First-principles data

## MoCu2Ni (P4/mmm, #123)
HSE06 results
remark: doubtful: a missing or small moment may come from starting with too little spin, or none
enthalpy of formation: 0.54 eV atom⁻¹

## Ca2MgPt4Sn3 (P-4m2, #115)
r²SCAN results
unscreened Drude plasma energy: 4.54 eV
lowest of the three principal unscreened plasma energies: 3.46 eV
energy of the lowest-lying plasmon: 12.31 eV
plasmonic figure of merit −ε′/ε″ at 633 nm: 0.97
absorptance averaged over the solar spectrum in the opaque limit: 35 %
visible light transmission (VLT) through a 10 nm film: 45 %

## monoclinic Ga2O3, Li_{Ga}–S_{O}
HSE06 results
remark: Li_Ga–S_O(+4) has rearranged away from the named sites
total magnetization for charge state q = +4: 0 μ_B

## Sn2Si3C3 (Pm, #6)
PET-OMat-S (machine-learned potential) results
isotropic shear modulus μ (Hill approximation): 46.79 GPa
Young's modulus E in the Hill approximation: 118.8 GPa
ν (Hill average): 0.270
longitudinal wave speed c_L in a polycrystal: 5.524 km s⁻¹
polycrystalline transverse sound velocity: 3.101 km s⁻¹
θ_D^el: 414.2 K

## indium beta-alumina (InAl11O17)
Boltzmann equation in r2SCAN results
fractional contribution of intermode tunnelling to κ_ph at room temperature from the phonon Boltzmann equation in r2SCAN: 14.43 %
mean relative spectral width of the phonon modes at room temperature from Boltzmann transport theory at the r²SCAN level: 1.81 %

## HfB12 (Fm-3m, #225), Vac_{Hf}[0], Hf-rich
r²SCAN results
formation energy E_f: 4.44 eV

## rhombohedral LaAlO3 (R-3c), -4.5% biaxial strain in the (0001) plane
PBEsol results
ε_s: 25.7
experiment: unstrained LaAlO3 (perovskite, R-3c): static permittivity = 23.4 (at microwave frequency)

## CoTiTeO6 (P-31c, #163)
HSE06 results
high-frequency dielectric constant: 4.45
optical index n: 2.11
optical birefringence: 0.279
sub-bandgap reflectance: 0.127
α_el: 12.8 Å³ per formula unit